{"formula": "ErO(OH)", "sg": "P21/m, No. 11", "xc": "BSE on r2SCAN", "linear dichroism of the O K edge [Mb]": 2.15, "depth of the O K edge's first peak under the conduction band by the Bethe-Salpeter equation [eV]": 0.8}
{"formula": "Li4(O2)F2", "sg": "P63/mmc, No. 194", "xc": "BSE on r2SCAN", "linear dichroism of the O K edge [Mb]": 17.08, "depth of the O K edge's first peak under the conduction band by the Bethe-Salpeter equation [eV]": 7.0}